| Formula | Symmetry | Theory | Square of the largest thickness-shear coupling factor k [%] | max. e31,f (clamped film) [C/m²] | Maximum harvesting FOM (e_31,f)²/(ε_0ε_r) [GPa] |
|---|---|---|---|---|---|
| HfGeS4 | Cmc2_1, no. 36 | r2SCAN+rVV10 and r2SCAN | 0.5 | 0.13 | 0.17 |
| Cu2BeGeS4 | I-42m | r2SCAN | 0.1 | 0.07 | 0.1 |
| La3SiO2N3 | Fmm2, no. 42 | r2SCAN | 4.2 | 0.90 | 1.3 |
| LiSi2N3 | Cmc2_1, no. 36 | r2SCAN | 2.3 | 0.63 | 4.6 |
| MoCr2Si6 | C222 | r2SCAN | 0.2 | 0.61 | 0.75 |
| CsCrF4 | P-62m, no. 189 | r2SCAN+U and HSE06 | 0.0 | 0.00 | 0 |
| MgHgTe2 | I-42d, no. 122 | r2SCAN+rVV10 and r2SCAN | 0.6 | 0.12 | 0.12 |
| BiAs2S4 | P1, no. 1 | r2SCAN+rVV10 and r2SCAN | 28.3 | 1.07 | 5.5 |
| GaMoO4 | I41md | r2SCAN+U and HSE06 | 2.2 | 0.84 | 2.9 |
| GaVO4 | Pnc2 | r2SCAN | 72.9 | 7.37 | 114 |
| InGaAsP | R3m, no. 160 | r2SCAN+rVV10 and r2SCAN | 0.4 | 0.17 | 0.24 |
| Mn3SnO8 | P6_3mc, no. 186 | r2SCAN+U and HSE06 | 0.9 | 0.40 | 2.1 |
| BaFe2O4 | Cmc2_1, no. 36 | r2SCAN+U and HSE06 | 3.1 | 0.47 | 2.2 |
| MnAlW2O8 | Pc | r2SCAN+U and HSE06 | 1.2 | 0.37 | 0.82 |
| wurtz-stannite Li2CdGeO4 | - | r2SCAN | 14.6 | 1.10 | 15.9 |
| AgInCr4Se8 | F-43m, no. 216 | r2SCAN and HSE06 | 0.0 | 0.02 | 0 |
| Na4MgSi2Se6 | C2, no. 5 | r2SCAN | 0.3 | 0.07 | 0.06 |
| AuAlCr4S8 | F-43m, no. 216 | r2SCAN and HSE06 | 0.2 | 0.10 | 0.1 |
| AgAlCr4Se8 | F-43m, no. 216 | r2SCAN and HSE06 | 0.3 | 0.12 | 0.14 |
| Zn3Te2Se | Cc | r2SCAN+rVV10 and r2SCAN | 0.0 | 0.04 | 0 |